Computed values

1. Ge2Si (space group P21), (001) surface, 11.7 Å film, hydrogen-capped: TPSS (remark: doubtful: it includes the strain energy of another functional's geometry) surface energy relative to the bulk and H2 molecules 0.462 J/m²